1. Hf2ZrGe2 in P4/mbm: GGA-PBEsol second-order elastic constant C33 206.7 GPa, second-order elastic constant C44 104.7 GPa, Poisson's ratio (Hill) 0.233, speed of sound (longitudinal, polycrystalline) 4.945 km/s, transverse acoustic velocity vT in polycrystalline form 2.919 km/s, Debye temperature ΘD from the average sound velocity 363.9 K
2. AgCu2AsSe4 in I-42m, #121: GGA-PBEsol second-order elastic constant C33 77.85 GPa, second-order elastic constant C44 26.81 GPa, Poisson's ratio (Hill) 0.365, speed of sound (longitudinal, polycrystalline) 4.007 km/s, transverse acoustic velocity vT in polycrystalline form 1.847 km/s, Debye temperature ΘD from the average sound velocity 220.4 K